The (010) surface plane of Zn$_4$Ca$_3$ (Immm) (11.1 Å film) was studied in r2SCAN, where its γ$_{surf}$ equals 0.86 J/m².

ZnBaAsF (P4/nmm) (at 300 K) was studied in r2SCAN, where its median mean free path of heat carriers equals 24 nm, its median v$_g$ of heat-carrying phonons equals 2.0 km s⁻¹ and its median τ$_{ph}$ (heat carriers) equals 10 ps.

Al$_2$RbCsF$_8$ (R$\bar{3}$) was studied in r2SCAN, where its in-plane (ab) hole effective mass equals 19 m_e and its c-axis hole effective mass equals 7.7 m_e.

VSbS$_3$ (R$\bar{3}$) was studied in r²SCAN+rVV10 (remark: the magnetic order is undecided), where its maximum atomic magnetic moment μ$_{max}$ equals 1.66 μ_B, its saturation magnetization equals 0.21 T and its magnetic energy difference ΔE = E$_{other}$ − E$_{FM}$ (lowest-energy other order) equals 0.0 meV per magnetic atom.

Within r²SCAN+rVV10, HfZrSe6 (Pm) is found to have a shear modulus of 23.5 GPa, a Young's modulus (Y) of 58.5 GPa, a Poisson ratio of 0.25, a volumetric mass density of 6.47 g cm⁻³, a bulk modulus of 34.8 GPa and an elastic anisotropy (universal index) of 2.3.

ZrOsGe (P-62m) was studied in r2SCAN, where its absorption cross section per unit volume of a small sphere in water from 400 to 700 nm equals 9.5 μm²/μm³ and its absorption cross section per unit volume of a small sphere in water from 700 to 1350 nm equals 5.6 μm²/μm³.

NiZr$_3$O (Cmcm) (-3% biaxial strain in the (001) plane) was studied in r2SCAN, where its lattice parameter a equals 3.235 Å, its unit cell dimension b equals 10.62 Å, its unit-cell parameter c equals 8.995 Å, its volumetric mass density equals 7.489 g cm⁻³, its average nearest-neighbor distance equals 2.330 Å and its minimum first-shell distance around Zr equals 2.233 Å.

Holes in ZnSrPF (P4/nmm) was studied in HSE06 with spin–orbit coupling, where its thermoelectric power (TEP) at 600 K with doping of 1e+18 per cubic centimetre equals 686 μV K⁻¹, its thermoelectric power (TEP) at 600 K with doping of 1e+19 per cubic centimetre equals 488 μV K⁻¹, its thermoelectric power (TEP) at 600 K with doping of 1e+20 per cubic centimetre equals 290 μV K⁻¹ and its thermoelectric power (TEP) at 600 K with doping of 1e+21 per cubic centimetre equals 95 μV K⁻¹.

Ga$_2$AuRh$_4$Ni (P4/mmm) was studied in r2SCAN, where its first-neighbor distance r(Ni–Rh) equals 2.56 Å, its first-neighbor distance r(Rh–Ga) equals 2.56 Å and its first-neighbor distance r(Rh–Au) equals 2.70 Å.

Ga$_5$Ag$_5$Mg$_2$ (C2/m) was studied in r2SCAN, where its electric field gradient V$_{zz}$ at Mg equals -0.18 ×10²¹ V/m², its quadrupole asymmetry parameter for magnesium equals 0.04, its Mg quadrupolar coupling constant C$_Q$ (absolute value) equals 0.886 MHz and its position of the highest-frequency peak in the magnesium NQR spectrum equals 0.266 MHz.

GaZnYLa (F$\bar{4}$3m) was studied in r2SCAN, where its shear modulus equals 36.6 GPa, its Young's modulus (Y) equals 91.3 GPa, its Poisson ratio equals 0.25, its volumetric mass density equals 6.08 g cm⁻³, its bulk modulus equals 60.3 GPa and its elastic anisotropy (universal index) equals 0.54.

Ga$_4$ZnNi$_3$Sr$_2$ (P$\bar{4}$m2) was studied in PBEsol, where its single-crystal elastic constant C33 equals 101.1 GPa, its single-crystal elastic constant C44 equals 33.51 GPa, its Hill-averaged Poisson ratio equals 0.363, its v$_L$ (polycrystal) equals 4.213 km s⁻¹, its speed of sound (shear waves, polycrystal) equals 1.951 km s⁻¹ and its Debye temperature Θ$_D$ from the average sound velocity equals 250.7 K.

ordered In$_{0.25}$Ga$_{0.75}$N (P3m1) (at 300 K) was studied in r2SCAN, where its median mean free path of heat carriers equals 170 nm, its median v$_g$ of heat-carrying phonons equals 3.4 km s⁻¹ and its median τ$_{ph}$ (heat carriers) equals 51 ps.

Cu3In2GaSe6 (C2) was studied in r2SCAN, where its band gap pressure coefficient equals 51.3 meV/GPa, its computed band-gap deformation potential dE_g/d ln V equals -3.27 eV, its computed logarithmic volume derivative of the minimum direct bandgap equals -3.27 eV and its bulk modulus equals 63.8 GPa.

Ag$_5$YBa$_2$Se$_6$ (C2/m) was studied in r²SCAN+rVV10, where its c$_v$ at 298 K equals 0.247 J/(g K).

Within v2-sregTM, Al$_2$AgTi (I$\bar{4}$m2) is found to have a density of states within about 0.4 eV of the Fermi energy of 0.793 states/eV per atom.

I$_2$O$_5$ (P2$_1$/c) (at 300 K) was studied in r²SCAN+rVV10, where its κ$_{lat}$ (a axis) equals 1.7 W/(m K), its lattice contribution to the b-axis thermal conductivity equals 1.6 W/(m K) and its c-axis lattice thermal conductivity equals 0.99 W/(m K).

Within r2SCAN, Zn$_2$AgMgCa (Imm2) is found to have a N(E$_F$) of 0.50 per eV per atom.

Within r²SCAN+rVV10, monolayer GaSe on Al(111) is found to have a rigid work of separation of 0.310 J/m², a sheet-to-surface distance of 3.40 Å and a contact work function of 4.07 eV.

Au$_3$YF$_{12}$ (R$\bar{3}$c) was studied in r2SCAN, where its atomic volume equals 15.2 A^3/atom.

Ca2Cu3Si5 (Ibam) was studied in r2SCAN, where its intensity reflection coefficient at 450 nm equals 52 %, its intensity reflection coefficient at 550 nm equals 51 %, its intensity reflection coefficient at 633 nm equals 50 % and its intensity reflection coefficient at 650 nm equals 49 %.

Within r2SCAN, ordered PbSi$_{0.5}$Ge$_{1.5}$ (Cm) (on the lattice of Sn2SiGe3) is found to have a softest optical mode frequency at q = 0 (negative if unstable) of 37.10 cm⁻¹.

Ce$_2$N$_2$Se (P$\bar{3}$m1) was studied in r2SCAN, where its electron Fröhlich parameter α$_e$ equals 1.72, its polaron binding energy E$_{pol}$ (electron) equals 94 meV, its polaron mass for electrons equals 5.0 m_e and its effective LO phonon energy ħω_LO equals 53 meV.

R3c Ag3AsSe3(11-20) on I-42d CuInSe2(101) was studied in r²SCAN+rVV10 with HSE06 band edges, where its valence-band edge of Ag$_3$AsSe$_3$ above that of CuInSe$_2$ equals 0.416 eV and its conduction-band edge of Ag$_3$AsSe$_3$ above that of CuInSe$_2$ equals 1.02 eV.